DFT results

In2GaAsP2 (space group Imm2) | PBEsol | unit cell volume 292.7 Å³ | number of formula units Z 2
orthorhombic barium dibromide | PBE+D3 | unit cell volume 403.6 Å³ | number of formula units Z 4 | volume per atom 33.63 Å³
beta-brass (CuZn) | PBE | unit cell volume (Z = 1) 26.11 Å³ | volume per atom 13.06 Å³
TaPt (space group Cmcm) | PBEsol | unit cell volume (Z = 4) 130.5 Å³
Ta10ZrV (space group C2/m) | r2SCAN+rVV10 | unit cell volume 428.3 Å³ | number of atoms in the cell 24
RuIr (space group P3m1) | PBEsol | unit cell volume (8 atoms) 109.6 Å³
LaMgGaTe4 (space group Pnma, no. 62) | r2SCAN+rVV10 | unit cell volume (Z = 4) 966.8 Å³
Ta3NbP4 (space group C2) | PBE | unit cell volume (16 atoms) 254.5 Å³
Ca3Mn2O7 (space group I4/mmm) | CHGNet 0.3.0 (machine-learned potential) (remark: not the ground state) | unit cell volume (Z = 2) 278.7 Å³ | volume per atom 11.61 Å³
NbS2Br2 (space group P-1) | r2SCAN+D4 | unit cell volume (Z = 2) 248.9 Å³
laitakarite (Bi4Se3) | r2SCAN+rVV10 | unit cell volume (hexagonal axes, 21 atoms) 645.3 Å³
MgAgAs-type ErNiSb | PBEsol | unit cell volume (Z = 4) 244.3 Å³ | volume per atom 20.36 Å³
AuCu5 (space group P-62m) | LDA | unit cell volume 72.54 Å³ | number of formula units Z 1 | volume per atom 12.09 Å³
Ba3CdS4 (space group I-43m, no. 217) | HSEsol | unit cell volume 418.1 Å³ | number of formula units Z 2
Ge5C3 (space group R3m, no. 160) | MS0 | unit cell volume (hexagonal axes, Z = 3) 361.4 Å³
GeNb2O6 (space group C2/c, no. 15) | r²SCAN | unit cell volume (Z = 4) 455.8 Å³
β-AlCo | r²SCAN | unit cell volume 22.46 Å³ | number of formula units Z 1
Al4BAs3Sb2 (space group Cm) | PET-OMat-S (machine-learned potential) | unit cell volume 474.9 Å³ | number of formula units Z 2
BaPtGa2 (space group R-3m) | r2SCAN+SOC | unit cell volume (hexagonal axes, 12 atoms) 289.0 Å³
In2Ge2S5 (space group Pna21, no. 33) | r²SCAN | unit cell volume 948.6 Å³ | number of atoms in the cell 36
TiPtSi2 (space group Pmmm, no. 47) | PET-OMat-S (machine-learned potential) (remark: doubtful: it relaxed to a cell whose proportions differ from the given one's by over 8%) | unit cell volume 57.35 Å³ | number of formula units Z 1 | volume per atom 14.34 Å³
TiW2 (space group P63/mmc, no. 194) | HSE06 | unit cell volume (Z = 4) 204.7 Å³
Ag3LaGa2O6 (space group C2/m, no. 12) | SevenNet-0 (machine-learned potential) | unit cell volume 350.0 Å³ | number of atoms in the cell 24
Mo2B2O9 (space group C2, no. 5) | r²SCAN | unit cell volume 342.7 Å³ | number of formula units Z 2
Bi4Sb3Te (space group Pm, no. 6) | r2SCAN+rVV10 | unit cell volume 262.2 Å³ | number of formula units Z 1
Zr6Sb2As (space group Amm2, no. 38) | r²SCAN | unit cell volume (Z = 2) 391.5 Å³
ScInO3 (space group Pna21, no. 33) | MACE-MPA-0+D3(BJ) (machine-learned potential) | unit cell volume 239.2 Å³ | number of formula units Z 4 | volume per atom 11.96 Å³
Si3Ge5 (space group Pmm2, no. 25) | GFN1-xTB (tight binding) | unit cell volume 187.3 Å³ | number of formula units Z 1
SrMg5N2Sb2 (space group I4/mmm) | N12 | unit cell volume 355.6 Å³ | number of atoms in the cell 20
CsCaH3 (space group Pm-3m) | PET-OMAD-S (machine-learned potential) | unit cell volume 93.51 Å³ | number of formula units Z 1 | volume per atom 18.70 Å³
RbCuSe (space group P63/mmc) | LDA | unit cell volume 145.4 Å³ | number of atoms in the cell 6 | volume per atom 24.23 Å³
Zn2SiS2 (space group Imm2, no. 44) | r²SCAN | unit cell volume (60 atoms) 1184 Å³